First-principles data

When BaPbAl4S8 (space group P422) (+3% biaxial strain in the (100) plane) is calculated with DFT-HSE06, the c lattice constant is 6.086 Å, the crystallographic density D_x is 3.305 g/cm³, the mean nearest-neighbor separation is 2.397 Å, the shortest bond length from Al to its first coordination sphere is 2.260 Å, the longest Al bond length in the first coordination shell is 2.291 Å and the strain component in the direction normal to (100) is -1.881 %.
When Y2CSe (space group No. 194) is calculated with DFT-r2SCAN, the mean Bader charge on yttrium atoms is 1.86 e, the mean Bader charge on carbon atoms is -2.30 e and the mean Bader charge on selenium atoms is -1.41 e.
We ran DFT-r2SCAN on HfBi2CaO6 (space group No. 146) and found that its refractive index for light polarized perpendicular to the c axis is 2.259 and its n (E ∥ c) is 2.202.
We ran DFT-r2SCAN on vanadium (space group No. 223) and found that its DOS at E_F is 0.75 per eV per atom.
When KAgNpS3 (space group Cmcm) is calculated with DFT-r2SCAN, the electron density-of-states effective mass is 6.4 m0, the effective density of states for electrons at T = 300 K is 4.1e+20 cm⁻³, the ΔE to next CB (same spin) is 0.00 eV, the energy separation to the opposite-spin conduction band minimum is 0.84 eV, the hole mass is 2.9 m0 and the hole DOS mass m_dh is 4.6 m0.
When melt-quenched amorphous Si-doped HfO2 (12 cation % Si) is calculated with r2SCAN+rVV10 (remark: a learned potential made the glass), the dens. is 8.715 g/cm³, the elastic modulus is 142.627 GPa, the average cation coordination is 6.126, the bond length averaged over all bonds is 2.068 Å and the energy of formation is -3.631 eV/atom.
We ran HSE06 + SOC on electrons in the conduction band of In2ZnGeN4 (space group No. 121) and found that its (S²σ/τ)_max at T = 300 K is 1.5 ×10¹⁰ W/(m K² s), its (S²σ/τ)_max at T = 600 K is 4.0 ×10¹⁰ W/(m K² s) and its (S²σ/τ)_max at T = 900 K is 7.3 ×10¹⁰ W/(m K² s).
We ran r2SCAN+U+rVV10 on K2LiVBr6 (space group C2/m) and found that its calculated direct gap E_g^dir is 1.55 eV.
When ferruccite (sodium tetrafluoroborate) (space group No. 63) is calculated with optB86b-vdW, the formation energy from the elements is -3.05 eV/atom. Experiment gives it a formation enthalpy of -1844.7 kJ/mol (298 K).
When the LaRu2/c-BN(001) interface is calculated with r2SCAN with HSE06 band edges (remark: this method failed its lab check), the n-type Schottky barrier is 4.36 eV and the p-type Schottky barrier is 1.42 eV.
When KTe3O6F (space group No. 148) is calculated with DFT-r2SCAN, the u_rms,∥c(F, 298 K) is 0.165 Å and the rms vibrational amplitude of fluorine in a direction perpendicular to c at 298 K is 0.150 Å.
When Sr2C3 (space group No. 43) is calculated with DFT-r2SCAN, the electron density-of-states effective mass is 3.2 m0, the effective density of states for electrons at T = 300 K is 1.4e+20 cm⁻³, the energy of the next conduction band above the lowest one is 0.20 eV, the hole mass is 1.1 m0, the hole DOS mass m_dh is 1.8 m0 and the N_V (300 K) is 6.1e+19 cm⁻³.